Calculated properties

Compound  Space group  Theory  Result
BaIn2Se2S2  Cccm, No. 66  r²SCAN+rVV10  u_rms(Se) along a at 298 K 0.115 angstrom; root-mean-square displacement of selenium atoms along b at 298 K 0.134 angstrom; √⟨u_c²⟩ of Se at 298 K 0.109 angstrom; u_rms(S) along a at 298 K 0.113 angstrom; root-mean-square displacement of sulfur atoms along b at 298 K 0.118 angstrom; √⟨u_c²⟩ of S at 298 K 0.123 angstrom
CuMgAs2O7  P21/c, No. 14  r²SCAN  u_rms(Cu) along a at 298 K 0.076 angstrom; root-mean-square displacement of copper atoms along b at 298 K 0.070 angstrom; √⟨u_c²⟩ of Cu at 298 K 0.097 angstrom; u_rms(Mg) along a at 298 K 0.079 angstrom; root-mean-square displacement of magnesium atoms along b at 298 K 0.073 angstrom; √⟨u_c²⟩ of Mg at 298 K 0.089 angstrom
Mg2SeS  I-42d, No. 122  r²SCAN  √⟨u_c²⟩ of Mg at 298 K 0.115 angstrom; u_rms of Mg perpendicular to c at 298 K 0.116 angstrom; √⟨u_c²⟩ of Se at 298 K 0.109 angstrom; u_rms of Se perpendicular to c at 298 K 0.109 angstrom; √⟨u_c²⟩ of S at 298 K 0.105 angstrom; u_rms of S perpendicular to c at 298 K 0.107 angstrom
TbCu(SO4)(OH)3  Pnma, No. 62  r²SCAN  u_rms(O) along a at 298 K 0.118 angstrom; root-mean-square displacement of oxygen atoms along b at 298 K 0.123 angstrom; √⟨u_c²⟩ of O at 298 K 0.112 angstrom
Y-Mg-Ni compound YMg2Ni9  R-3m, No. 166  r²SCAN  √⟨u_c²⟩ of Y at 298 K 0.086 angstrom; u_rms of Y perpendicular to c at 298 K 0.074 angstrom; √⟨u_c²⟩ of Mg at 298 K 0.086 angstrom; u_rms of Mg perpendicular to c at 298 K 0.086 angstrom; √⟨u_c²⟩ of Ni at 298 K 0.070 angstrom; u_rms of Ni perpendicular to c at 298 K 0.076 angstrom
Hg(NH2)Cl  Pmma  r²SCAN+rVV10  u_rms(Hg) along a at 298 K 0.127 angstrom; root-mean-square displacement of mercury atoms along b at 298 K 0.155 angstrom; √⟨u_c²⟩ of Hg at 298 K 0.153 angstrom; u_rms(N) along a at 298 K 0.146 angstrom; root-mean-square displacement of nitrogen atoms along b at 298 K 0.151 angstrom; √⟨u_c²⟩ of N at 298 K 0.143 angstrom
CdZnSn2As4  I-4  r²SCAN+rVV10  √⟨u_c²⟩ of As at 298 K 0.103 angstrom; u_rms of As perpendicular to c at 298 K 0.102 angstrom
zinc manganese tin oxide (ZnMnSn2O6)  R3, No. 146  r²SCAN+U  √⟨u_c²⟩ of Zn at 298 K 0.094 angstrom; u_rms of Zn perpendicular to c at 298 K 0.081 angstrom; √⟨u_c²⟩ of Mn at 298 K 0.083 angstrom; u_rms of Mn perpendicular to c at 298 K 0.077 angstrom; √⟨u_c²⟩ of Sn at 298 K 0.072 angstrom; u_rms of Sn perpendicular to c at 298 K 0.060 angstrom